Calculated properties

According to r²SCAN+rVV10, Bi₁₁Sr₄ in P1̄, triclinic has a states at Fermi level with spin-orbit coupling of 0.55 per eV per atom. At the DFT-r2SCAN level, SiP in R3m shows a net moment of 0.00 μB/atom. At the DFT-r2SCAN level, Mg₂SiO₄ in P3̄m1, trigonal shows a lattice thermal conductivity in its best direction at 300 K by the Boltzmann equation in r2SCAN of 14.95 W/(m K) and a ratio of the lattice thermal conductivity to the linear expansion at 300 K in r2SCAN of 0.97 MW/m. At the DFT-r2SCAN level, Zn₅Cu₇Sr in Imm2, orthorhombic shows a states at the Fermi level of 0.31 per eV per atom.